First-principles data

r²SCAN run on LaNiSn3 in Pm-3m finished: average volume per atom = 25.2 Å^3/atom
PBEsol+DMFT at 600 K with a fixed double counting run on Co2Ni2PtBe in P4/mmm, double counting: fixed, kelvin: 600 finished: percentage of magnetic-ion-derived states at the poorer edge of the DMFT gap E_g, reported as 0 if E_g is zero or set by a wide band = 0.0 %
r²SCAN run on LiAsTe2 in R-3m finished: heavier-carrier mean m* = 0.34 m_0
r²SCAN run on Dy3WO6(BO3) in P63 finished: mass density = 8.33 g/cm3, energy above the lowest-energy combination of other phases = 4 meV per atom
r²SCAN run on MgSnP2 in P-4m2 finished: net magnetization = 0.00 μ_B/atom
r²SCAN+rVV10 run on CsSn2O2F5 in Cmmm finished: mass density = 4.50 g/cm3, energy above the lowest-energy combination of other phases = 82 meV per atom, cohesive energy = 4.34 eV per atom
r²SCAN+rVV10 run on ZnGa2SiP4 in I-42m finished: average volume per atom = 19.4 Å^3/atom
PBE run on CdBe4S5 in I-4 finished: mass density = 3.14 g/cm3, energy above the lowest-energy combination of other phases = 49 meV per atom, cohesive energy = 4.04 eV per atom
PBEsol run on GeSiO4 in Cmmm, -2% biaxial strain in the (001) plane finished: lowest Γ-point phonon frequency excluding acoustic modes (imaginary reported as negative) = 164.9 1/cm
r²SCAN run on V6FeRh in Pm-3 finished: maximum local magnetic moment = 1.95 μB, magnetization = 0.00 T, absolute spin polarisation at the Fermi level = 0.0 %, ferromagnetic stabilization energy relative to the lowest competing magnetic order = -64.7 meV per magnetic atom
PBEsol run on hexagonal close-packed Ru, pressure: 1.5 GPa (remark: without LO-TO splitting) finished: maximum zone-center phonon frequency (no LO-TO splitting) = 269 1/cm
PBEsol run on InBN2 in P-4m2 (remark: doubtful) finished: mean electronic dielectric constant ε_∞ = 8.268, long-wavelength refractive index n_∞ averaged over polarisation directions = 2.875